YIrH₅ (Immm, #71)
functional: r2SCAN
spectral position of the reflectivity minimum: 440 nm
reflectance at the dip: 21 %